First-principles data

Within r2SCAN+rVV10, C14H12CaN2O10 (P-1) is found to have a formation energy of -0.54 eV per atom.
Within HSE06, FeBiBa₂S₅ (Pnma, orthorhombic) is found to have a formation energy of -1.39 eV per atom.